Within DFT-r2SCAN, BaCa2In6O12 (P-6, #174) is found to have a cell volume of 276.2 Å³ and a number of atoms in the cell of 21. molybdenum monoarsenide (P-6m2, #187) was studied in rMS-RPBEl, where its unit cell volume equals 31.98 Å³ and its number of atoms in the cell equals 2.